{"compound": "Bi2PuO6", "space_group": "Immm", "method": "DFT (r2SCAN)", "net magnetic moment μ [μB per atom]": 0.25}
{"compound": "AgCu3Mn4O12", "space_group": "Im-3", "method": "r2SCAN+U", "ratio of bulk to shear moduli (K/G)": 2.10, "P-wave velocity VP [km/s]": 7.34, "transverse wave speed cT [km/s]": 3.96, "vm [km/s]": 4.42, "Debye temperature TD [K]": 625, "minimum lattice thermal conductivity κ_min [W/m-K]": 1.9}
{"compound": "Sc3CSb", "space_group": "Pm-3m", "method": "DFT (r2SCAN)", "density of states at the Fermi energy including spin-orbit interaction [per eV per atom]": 0.59}
{"compound": "Cu4SiP8", "space_group": "I41/a", "system": "Ge on P's site, site 16f at 0.15 0.48 0.1", "method": "r2SCAN with HSE06 band edges", "acceptor level (−1/0) above Ev [eV]": 0.16, "acceptor level (−1/0) below Ec [eV]": 1.76}
{"compound": "MgZnSeS", "space_group": "R3m", "method": "DFT (r2SCAN)", "Kurtz–Perry effective second-harmonic generation coefficient dKP [pm/V]": 7.01, "largest second-harmonic generation d coefficient for all-parallel polarisations [pm/V]": 10.2, "Miller's ratio [pm/V]": 0.115}
{"compound": "Pb3O(OH)2I2", "space_group": "C2/m", "system": "(001) surface, ending in I over Pb", "method": "DFT (r2SCAN)", "calculated surface bandgap Eg [eV]": 2.70}
{"compound": "BaVO₂(PO₄)", "space_group": "P2₁/c, No. 14", "system": "p-type conduction", "method": "r2SCAN + spin-orbit coupling", "maximum power factor divided by relaxation time at 300 K [×10¹⁰ W/(m K² s)]": 4.6, "maximum power factor divided by relaxation time at 600 K [×10¹⁰ W/(m K² s)]": 5.8, "maximum power factor divided by relaxation time at 900 K [×10¹⁰ W/(m K² s)]": 6.4}
{"compound": "CsZnPS₄", "space_group": "P2₁/m, No. 11", "method": "r2SCAN+rVV10", "m*_DOS (electrons) [m_e]": 2.7, "effective density of states in the conduction band at 300 K [per cm³]": 1.1e+20, "ΔE to next CB [eV]": 0.18, "effective mass of holes [m_e]": 1.5, "hole DOS mass mdh [m_e]": 1.7, "effective density of states for holes at T = 300 K [per cm³]": 5.4e+19}